Calculated properties

Al4Ru5Cr in P4/mmm was studied in r2SCAN, where its largest spin moment within a sphere equals 1.91 μB.